## diopside (CaMgSi2O6) [C2/c], Mn_Mg center, at the chemical potential limit most favorable to the defect
r2SCAN with HSE06 band edges results
ΔEf(q = +2) with the Fermi energy at the VBM: -4.54 eV
ΔEf(q = +1) with the Fermi energy at the VBM: -2.96 eV
ΔEf(q = 0) with the Fermi energy at the VBM: -0.03 eV
ΔEf(q = -1) with the Fermi energy at the VBM: 7.73 eV

## VCrC [P3m1]
r²SCAN results
maximum integrated spin magnetization within an atomic sphere: 0.74 μ_B

## Sc2Pt2Ag [P4/mbm]
r²SCAN results
remark: metallic, and in good metals electrons carry most of the heat
ratio of bulk to shear moduli (K/G): 3.27
P-wave velocity VP: 4.10 km s⁻¹
vt: 1.91 km s⁻¹
average elastic wave velocity vm: 2.15 km s⁻¹
ΘD: 242 K
κ_min: 0.63 W/m·K

## Mn4C5 [I4/m]
r2SCAN+SOC results
computed bandgap: 0.0 eV

## Ba3NiO4 [R-3]
r2SCAN+U results
net magnetic moment μ: 0.0 μ_B/atom

## Sc2SeS2 [Immm], S_i center, at the chemical potential limit most favorable to the defect
r2SCAN with HSE06 band edges results
E_form (EF at midgap): 1.05 eV

## ZrZn11Ga [C2/m]
r²SCAN results
main component Vzz of the EFG tensor at Zr: 2.12 ×10²¹ V/m²
electric field gradient asymmetry η at the zirconium nucleus: 0.54
Zr NQCC (absolute value): 9.04 MHz
maximum zirconium nuclear quadrupole resonance (NQR) frequency: 2.58 MHz
main component Vzz of the EFG tensor at Ga: -1.75 ×10²¹ V/m²
electric field gradient asymmetry η at the gallium nucleus: 0.17

## Ca2P2Se6 [P21/c], holes
r2SCAN+SOC results
peak thermoelectric power factor per relaxation time at 300 K: 14 ×10¹⁰ W/(m K² s)
peak thermoelectric power factor per relaxation time at 600 K: 19 ×10¹⁰ W/(m K² s)
peak thermoelectric power factor per relaxation time at 900 K: 19 ×10¹⁰ W/(m K² s)

## LiNpSbS4 [Imma]
r2SCAN+rVV10 shifted to the HSE06 gap results
refractive index in the long-wavelength limit: 2.69
high-frequency relative permittivity: 7.26
real part of the complex refractive index at 589 nm: 2.92
Δn (long-wavelength limit): 0.044
Δn(589 nm): 0.042
direct absorption edge (α = 1 μm⁻¹): 1.72 eV

## Zr2NbIn [P4/mmm]
r²SCAN results
unscreened free-carrier plasma energy ħω_p: 3.67 eV
lowest of the three principal unscreened plasma energies: 3.40 eV
energy of the lowest-lying plasmon: 16.08 eV
−ε1/ε2 at 633 nm: 0.05
αs (opaque sample): 40 %
VLT (10 nm film): 21 %

## ordered AlP0.25Sb0.75 [Amm2]
PBEsol results
lowest zone-center optical phonon frequency (negative if imaginary): 45.38 cm⁻¹
isotropic average of the lattice thermal conductivity tensor at 300 K: 21.77 W/m·K
mean phonon thermal conductivity κph at 300 K, excluding phonon-isotope scattering: 22.12 W/m·K

## Zn2Fe3RhO8 [R-3m], evaluated at temperature T = 300 K
r2SCAN+U results
phonon thermal conductivity (κph): 21 W/m·K
lattice thermal conductivity without isotope scattering: 22 W/m·K
phonon thermal conductivity for a grain size of 100 nm: 9.1 W/m·K
phonon thermal diffusivity Dph: 7.3 mm²/s
isochoric heat capacity Cv: 2.94 MJ/(m³ K)
heat-capacity-weighted anharmonic phonon linewidth as a percentage of frequency: 1.3

## Rb2AgMoBr6 [R-3m]
r2SCAN+U+rVV10 results
net magnetic moment μ: 0.0 μ_B/atom

## TaAs(001) [I41md] on top of Pd4S(001) [P-421c]
r2SCAN+rVV10 results
shortest film–substrate distance: 2.48 Å
Φ(TaAs) − Φ(Pd4S): -0.398 eV

## ScFeP [Pnma]
the RPA on formation and cohesion (on r2SCAN's orbitals) results
formation energy in the random phase approximation: -1.03 eV atom⁻¹
RPA atomization energy per atom: 4.86 eV atom⁻¹

## Fe4Pt3Pd2 [C2/m]
PBEsol results
electronic DOS in a window of about ±0.2 eV centered on the Fermi energy: 0.797 states/eV per atom
DOS spin polarization near EF: -50.38 %
largest local spin magnetic moment μ_spin: 2.934 μ_B

## LiThAsO [P4/nmm]
r²SCAN results
ab-plane effective electron mass: 0.28 m₀
electron mass parallel to the c-axis: 16 m₀

## ZrGeTe4 [Cmc21], As_Te center, Wyckoff site 4a, x = 0, y = 0.48, z = 0.47
r2SCAN+rVV10 with HSE06 band edges results
(0/1-) CTL above the VBM: 0.02 eV
(0/1-) CTL below the CBM: 0.72 eV

## CaIrGaAl [C2/m]
r²SCAN results
E_f: -0.7 eV atom⁻¹

## Ba2Au7Ga2 [C2/m]
r²SCAN results
real part of the dielectric function at 633 nm: -2.4
dielectric loss factor ε″ at 633 nm wavelength: 16

## Sb in place of Si at the interface of MoSi2(001) on Si(110), 1.59×10¹⁴ per cm²
r²SCAN results
remark: the contact is strongly strained; the reference site may not be converged; an idealized interface; this method failed its lab check
interface segregation energy E_seg with respect to bulk Si: -0.97 eV
segregation energy from bulk MoSi2: -1.79 eV
energy to move the dopant from the silicon interior to the MoSi2 interior: 0.82 eV

## Ca4Th3PuN8 [R-3m]
r²SCAN results
hull distance: 24 meV/atom
atomization energy per atom: 5.80 eV atom⁻¹
volumetric mass density: 7.66 g/cm3
DFT+SOC formation energy: -1.580 eV atom⁻¹

## VRhZn [P4/nmm]
r²SCAN results
net magnetic moment μ: 0.0 μ_B/atom

## SrZnIrO5 [C2/c]
r2SCAN shifted to the HSE06 gap results
refractive index in the long-wavelength limit: 2.80
high-frequency relative permittivity: 7.85
real part of the complex refractive index at 589 nm: 3.91
Δn (long-wavelength limit): 0.193
Δn(589 nm): 0.696
direct absorption edge (α = 1 μm⁻¹): 1.62 eV